DFT results

formula  symmetry  theory  result
(NH₄)₂PdCl₆  Fm3̄m  r2SCAN+rVV10  nearest neighbours (N–H) 1.02 Å; nearest neighbours (Pd–Cl) 2.33 Å
CuBe2GaTe4  I-42m  r2SCAN+rVV10  nearest neighbours (Be–Te) 2.47 Å; nearest neighbours (Cu–Te) 2.54 Å; nearest neighbours (Ga–Te) 2.61 Å
TiMn₂Rh₃  Cmmm  r2SCAN meta-GGA  nearest neighbours (Ti–Rh) 2.59 Å; nearest neighbours (Mn–Rh) 2.64 Å
Ti₄Ru₅Si  P4/mmm  r2SCAN meta-GGA  nearest neighbours (Ru–Si) 2.57 Å; nearest neighbours (Ti–Ru) 2.64 Å